Simulation summary

## La2Ce3PuN6 (C2/m, no. 12)
r²SCAN results
Ce-site μ_spin magnitude (incl. SOC): 0.45 Bohr magnetons
Pu-site μ_spin magnitude (incl. SOC): 4.04 Bohr magnetons

## SrIrGa (P-6m2, no. 187)
r²SCAN results
optical absorption per unit volume of a small spherical particle in water between 400 and 700 nm: 15 μm²/μm³
optical absorption per unit volume of a small spherical particle in water between 700 and 1350 nm: 8.1 μm²/μm³

## K3YPu2Te6 (C2/m)
r²SCAN+rVV10 results
nearest-neighbour Y–Te distance: 3.10 Å
nearest-neighbour Pu–Te distance: 3.15 Å
nearest-neighbour K–Te distance: 3.48 Å

## marcasite-type RuP2
r²SCAN+SOC results
remark: The undoped crystal's own electrons and holes change the coefficient by 10 μV/K or more up to 10¹⁸ per cm³ at 600 K and up to 10¹⁹ at 900 K, and the second set's often at heavier doping and lower temperature too. Those values hang on the gap, and on giving electrons and holes the same relaxation time. r2SCAN usually makes a gap too narrow. HSE06 gives these bands a gap of 1.05 eV
intrinsic Seebeck coefficient at 300 K: 414 uV/K
intrinsic Seebeck coefficient at 600 K: 197 uV/K
intrinsic Seebeck coefficient at 900 K: 91 uV/K

## Zr6MnCu (I4/mmm)
r²SCAN+SOC results
magnetic polarization J (spin only): 0.16 T

## V3Re3Sb2 (R32)
rSCAN results
remark: doubtful: it includes the strain energy of another functional's geometry
enthalpy of formation: 0.06 eV per atom

## Cu8TeS4 (Cm)
r²SCAN results
nearest-neighbour Cu–S distance: 2.19 Å
nearest-neighbour Cu–Te distance: 2.59 Å

## ScCdPt2In2 (P-4m2, no. 115)
GGA-PBEsol results
lowest Γ-point phonon frequency excluding acoustic modes (imaginary reported as negative): 74.12 cm-1